Sc2(CN2)3 (R-3c), at 600 K by DFT-r2SCAN -> cubic forces at classical thermal displacements percent of harmonic 21
Na2SrMgBi2 (Pmc21, No. 26), at 300 K by r2SCAN+rVV10 -> cubic forces at classical thermal displacements percent of harmonic 22, four phonon percent of heat carrying phonons scattering 12, tunnelling percent of conductivity 9